Computed values

compound & symmetry & system & method & remark & result \\
\hline
intermetallic V2Pd3Pt3 & Pmmm & - & HSE06 & - & formation energy -0.52 eV per atom \\
film of cubic LaAlO3(110) on trigonal Te(10-10) & - & - & r2SCAN+rVV10 with HSE06 band edges & - & valence offset (film less substrate) -2.65 eV; conduction offset (film less substrate) 1.81 eV \\
MnNa4SbO6 & P1 & - & r2SCAN+U & - & net magnetic moment 0.33 μB per atom \\
SmCsSiS4 & P2_12_12_1 & Si-on-S antisite, crystallographic site 4a located at 0.12, 0.07, 0.22 & HSE06 & 4f levels left out & transition level above valence band (+2/+1) 1.50 eV; transition level below conduction band (+2/+1) 2.32 eV; transition level above valence band (+1/0) 1.89 eV; transition level below conduction band (+1/0) 1.93 eV; transition level above valence band (0/-1) 2.82 eV; transition level below conduction band (0/-1) 1.00 eV \\